Calculated properties

- Ni9Pt in I4/mmm: r2SCAN meta-GGA unit cell volume 231.4 Å³, number of formula units Z 2
- Rb3Ni2F7 in I4/mmm: PBE+U unit cell volume 379.4 Å³, number of atoms in the cell 24
- ζ-Fe2N: DFT (PBE) unit cell volume (12 atoms) 112.6 Å³
- NiAuSn6 in R-3: SevenNet-0 (machine-learned potential) unit cell volume (hexagonal axes) 595.4 Å³, number of atoms in the cell 24